Computed values

1. cubic molybdic oxide: r2SCAN meta-GGA conventional cell volume (4 atoms) 54.42 Å³
2. monoclinic WTiNb₂O₈ [Cm]: r2SCAN meta-GGA conventional cell volume (Z = 2) 303.9 Å³
3. trigonal Pb₂Cu₂ScCa [P3̄m1]: PET-OMat-S (machine-learned potential) conventional cell volume 134.9 Å³, number of atoms in the cell 6
4. Cu2B2SSe3 [P1]: r2SCAN meta-GGA conventional cell volume 258.6 Å³, number of formula units Z 2